rev-vdW-DF2 gives 1T-ferrous iodide a unit-cell volume of 89.93 Å³ and a number of atoms in the cell of 3.
r2SCAN+rVV10 gives GeBiSb3Se7 (space group P3m1) a unit-cell volume (Z = 1) of 319.7 Å³.
Stillinger-Weber (force field) predicts that rhombohedral ordered Hg0.8Zn0.2Se0.4Te0.6 (space group R3m, No. 160) has a volume of the unit cell (hexagonal axes, 30 atoms) of 903.3 Å³.
HISS gives orthorhombic Mg3ZrTi2Pd6 (space group Immm, No. 71) a conventional cell volume of 387.3 Å³, a number of atoms in the cell of 24 and a volume per atom of 16.14 Å³.
PET-OMAD-S (machine-learned potential) gives orthorhombic Ga5SbAs2Se3 (space group Pmm2, No. 25) a unit cell volume of 273.4 Å³ and a number of formula units Z of 1.
r²SCAN predicts that trigonal NiAuAgIn2 (space group P3m1, No. 156) has a volume of the unit cell (5 atoms) of 95.18 Å³.
r²SCAN gives orthorhombic Zr4Mn5Ni3 (space group Amm2, No. 38) a cell volume V of 370.1 Å³ and a number of atoms in the cell of 24.
vdW-DF3-opt2 predicts that hexagonal CsRbNaP (space group P6_3mc, No. 186) has a unit cell volume of 281.7 Å³ and a number of formula units Z of 2.
r²SCAN gives SrGe(PO4)2 (space group C2/m) a unit-cell volume (24 atoms) of 292.8 Å³ and a volume per atom of 12.20 Å³.
GGA-PBEsol gives triclinic CoSnCl2F4 (space group P-1, No. 2) a volume of the unit cell of 140.8 Å³ and a number of formula units Z of 1.
r²SCAN gives tetragonal BaCd2AuZn (space group I4mm, No. 107) a cell volume V (Z = 2) of 252.0 Å³.
PET-OMat-S (machine-learned potential) predicts that Cs2CdZnP2 (space group P-6m2) has a unit cell volume (6 atoms) of 190.2 Å³.
PET-OMAD-S+D3(BJ) (machine-learned potential) predicts that orthorhombic In2SbAs (space group Pmm2, No. 25) has a unit cell volume of 363.2 Å³ and a number of formula units Z of 3.
DFT-LDA predicts that tetragonal Sr2TiZrO6 (space group P4mm, No. 99) has a cell volume of 127.6 Å³ and a number of formula units Z of 1.
r2SCAN+rVV10 gives triclinic Ag4TeSe2 (space group P1, No. 1) a unit cell volume (14 atoms) of 313.0 Å³.
r²SCAN gives monoclinic Ba2CuTi2F14 (space group C2/c, No. 15) a unit cell volume of 1103 Å³, a number of atoms in the cell of 76 and a volume per atom of 14.51 Å³.
PBEsol+D3 predicts that orthorhombic sodium magnesium fluoride (space group Pnma, No. 62) has a cell volume (Z = 4) of 227.7 Å³.
GGA-PBEsol gives rhombohedral Hg2Mg3S4Se (space group R3m, No. 160) a cell volume (hexagonal axes) of 730.5 Å³, a number of formula units Z of 3 and a volume per atom of 24.35 Å³.
PET-OMat-S (machine-learned potential) predicts that hexagonal Co6NbSi4 (space group P-6m2, No. 187) has a unit cell volume (11 atoms) of 128.9 Å³ and a volume per atom of 11.71 Å³.
GGA-PBEsol gives orthorhombic LaRhGe (space group Pnma, No. 62) a unit cell volume of 236.6 Å³, a number of formula units Z of 4 and a volume per atom of 19.72 Å³.
r²SCAN predicts that YNiIr2Al4 (space group R-3m) has a unit cell volume (hexagonal axes, Z = 3) of 385.9 Å³.
GGA-PBEsol predicts that A15 V3Pt (space group Pm-3n) has a volume of the conventional unit cell of 107.2 Å³ and a number of atoms in the cell of 8.
r²SCAN gives tetragonal BaHgAsH (space group P4/nmm, No. 129) a unit cell volume of 184.9 Å³, a number of formula units Z of 2 and a volume per atom of 23.12 Å³.
rigid-ion Morse (force field) gives magnesiochromite (magnesium chromite) (remark: not the ground state) a cell volume V (56 atoms) of 591.0 Å³.
rev-vdW-DF2 gives triclinic CdHg5Te6 (space group P1, No. 1) a unit-cell volume of 384.2 Å³ and a number of atoms in the cell of 12.
r²SCAN gives Sr2PdIn7 (space group P-4m2) a unit cell volume of 273.7 Å³ and a number of atoms in the cell of 10.
r2SCAN+rVV10 gives tetragonal zirconium diantimonide (space group P4/nmm, No. 129) a unit cell volume of 310.6 Å³ and a number of formula units Z of 4.
HSE gives tetragonal LaCr2Si2C (space group P4/mmm, No. 123) a cell volume (Z = 1) of 85.36 Å³.
r²SCAN predicts that tetragonal BaYMn4P4 (space group P4/mmm, No. 123) has a unit cell volume (Z = 1) of 184.0 Å³.
GGA-PBEsol gives monoclinic CsRbAs2F8 (space group C2, No. 5) a conventional cell volume of 482.0 Å³, a number of formula units Z of 2 and a volume per atom of 20.08 Å³.
MACE-MPA-0 (machine-learned potential) predicts that tetragonal Al2Cu (space group I4_1/amd, No. 141) has a unit cell volume of 181.0 Å³ and a number of formula units Z of 4.
GGA-PBEsol gives monoclinic BaSr2Ag3O6 (space group C2/m, No. 12) a volume of the conventional unit cell (24 atoms) of 362.8 Å³ and a volume per atom of 15.12 Å³.